First-principles data

double perovskite Ba2MgMoO6 by r2SCAN+rVV10 => unit cell volume (40 atoms) 525.2 Å³, volume per atom 13.13 Å³